SrLa3Cr4O12 (Cm)
functional: r2SCAN+U
minimum Cr–O interatomic distance: 1.93 Å
minimum La–O interatomic distance: 2.43 Å
minimum Sr–O interatomic distance: 2.49 Å

CuSr3Sb2O9 (C2/m)
functional: r2SCAN+U
minimum Cu–O interatomic distance: 1.92 Å
minimum Sb–O interatomic distance: 1.93 Å
minimum Sr–O interatomic distance: 2.60 Å

HgNaKS2 (Cmme)
functional: r2SCAN+rVV10
minimum Hg–S interatomic distance: 2.33 Å
minimum Na–S interatomic distance: 2.77 Å
minimum K–S interatomic distance: 3.40 Å

witherite (barium carbonate)
functional: DFT (r2SCAN)
minimum C–O interatomic distance: 1.29 Å
minimum Ba–O interatomic distance: 2.74 Å

CoFe3Ac2Si4 (P-4m2)
functional: DFT (r2SCAN)
minimum Co–Si interatomic distance: 2.32 Å
minimum Fe–Si interatomic distance: 2.32 Å
minimum Ac–Si interatomic distance: 3.31 Å

RuCu5Br12 (C2/m)
functional: r2SCAN+U+rVV10
minimum Cu–Br interatomic distance: 2.45 Å
minimum Ru–Br interatomic distance: 2.50 Å

MnHfAs2 (P-6m2)
functional: DFT (r2SCAN)
minimum Mn–As interatomic distance: 2.58 Å
minimum Hf–As interatomic distance: 2.69 Å

Pu2SeCl2 (R-3m)
functional: r2SCAN+rVV10
minimum Pu–Cl interatomic distance: 2.83 Å
minimum Pu–Se interatomic distance: 2.90 Å

lithium borofluoride (P3121)
functional: DFT (r2SCAN)
minimum B–F interatomic distance: 1.40 Å
minimum Li–F interatomic distance: 1.85 Å

SnIn2MgBa (Imm2)
functional: DFT (r2SCAN)
minimum In–Sn interatomic distance: 2.86 Å
first-neighbor distance r(In–In): 2.91 Å
minimum Mg–In interatomic distance: 2.94 Å
minimum Ba–Sn interatomic distance: 3.75 Å

Mn23B3C3 (R3m)
functional: DFT (r2SCAN)
minimum Mn–C interatomic distance: 2.03 Å
minimum Mn–B interatomic distance: 2.12 Å
first-neighbor distance r(Mn–Mn): 2.40 Å

Cr4ZnGeN2 (P-6m2)
functional: DFT (r2SCAN)
minimum Cr–N interatomic distance: 2.02 Å
minimum Cr–Ge interatomic distance: 2.59 Å
minimum Cr–Zn interatomic distance: 2.72 Å

Sn2NpMnS5 (Cmc21)
functional: r2SCAN+rVV10
minimum Mn–S interatomic distance: 2.35 Å
minimum Sn–S interatomic distance: 2.63 Å
minimum Np–S interatomic distance: 2.68 Å

IrNi3Sb8 (P2/m)
functional: DFT (r2SCAN)
minimum Ni–Sb interatomic distance: 2.54 Å
minimum Ir–Sb interatomic distance: 2.63 Å

Al8TaHf3 (R3m)
functional: DFT (r2SCAN)
first-neighbor distance r(Al–Al): 2.59 Å
minimum Hf–Al interatomic distance: 3.02 Å
minimum Ta–Al interatomic distance: 3.04 Å

HfIr2Pd (P4/mmm)
functional: DFT (r2SCAN)
minimum Hf–Ir interatomic distance: 2.79 Å
minimum Ir–Pd interatomic distance: 2.79 Å

NiEr6I10 (P-1)
functional: r2SCAN+rVV10
minimum Er–Ni interatomic distance: 2.58 Å
minimum Er–I interatomic distance: 2.99 Å

Pt12Cu3Al (P4/mmm)
functional: DFT (r2SCAN)
minimum Pt–Cu interatomic distance: 2.73 Å
first-neighbor distance r(Pt–Pt): 2.73 Å
minimum Pt–Al interatomic distance: 2.74 Å

Np3Tl4LiTe8 (R-3m)
functional: r2SCAN+rVV10
minimum Np–Te interatomic distance: 3.09 Å
minimum Li–Te interatomic distance: 3.10 Å
minimum Tl–Te interatomic distance: 3.40 Å

Bi4Po3S3 (R3m)
functional: r2SCAN+rVV10
minimum Bi–S interatomic distance: 2.78 Å
minimum Bi–Po interatomic distance: 3.08 Å

NaTl3Cu4Te2O12 (C2/m)
functional: DFT (r2SCAN)
minimum Te–O interatomic distance: 1.88 Å
minimum Cu–O interatomic distance: 1.95 Å
minimum Na–O interatomic distance: 2.37 Å
minimum Tl–O interatomic distance: 2.60 Å

InPt9V2 (P4/mmm)
functional: DFT (r2SCAN)
minimum V–Pt interatomic distance: 2.69 Å
first-neighbor distance r(Pt–Pt): 2.74 Å
minimum Pt–In interatomic distance: 2.77 Å

Sr2MnCmO6 (P21/c)
functional: r2SCAN+U
minimum Mn–O interatomic distance: 1.93 Å
closest curium–oxygen separation: 2.18 Å
minimum Sr–O interatomic distance: 2.56 Å

UGa2BaBr8 (P2/m)
functional: r2SCAN+U
minimum U–Br interatomic distance: 2.72 Å
minimum Ga–Br interatomic distance: 2.86 Å
minimum Ba–Br interatomic distance: 3.20 Å

Ni2Y5Te2 (Cmcm)
functional: r2SCAN+rVV10
first-neighbor distance r(Ni–Ni): 2.44 Å
minimum Y–Ni interatomic distance: 2.84 Å
minimum Y–Te interatomic distance: 3.13 Å

In8AgLi2 (P4/mmm)
functional: DFT (r2SCAN)
minimum Ag–In interatomic distance: 2.86 Å
first-neighbor distance r(In–In): 3.12 Å
minimum Li–In interatomic distance: 3.15 Å

Ga2CuNiSr2 (Ibam)
functional: DFT (r2SCAN)
minimum Ni–Ga interatomic distance: 2.42 Å
minimum Cu–Ga interatomic distance: 2.51 Å
minimum Sr–Cu interatomic distance: 3.15 Å

PuLuO4 (P4/mmm)
functional: r2SCAN+U
minimum Pu–O interatomic distance: 2.26 Å
minimum Lu–O interatomic distance: 2.30 Å

Ga5Ag3 (Imm2)
functional: DFT (r2SCAN)
minimum Ag–Ga interatomic distance: 2.74 Å
first-neighbor distance r(Ga–Ga): 2.74 Å

TaNpO6 (C2/m)
functional: DFT (r2SCAN)
minimum Ta–O interatomic distance: 1.97 Å
minimum Np–O interatomic distance: 2.00 Å

Y6BiTe5 (C2/m)
functional: r2SCAN+rVV10
minimum Y–Te interatomic distance: 3.07 Å
minimum Y–Bi interatomic distance: 3.08 Å

BaCa7 (Immm)
functional: DFT (r2SCAN)
first-neighbor distance r(Ca–Ca): 3.77 Å
first-neighbor distance r(Ba–Ba): 3.93 Å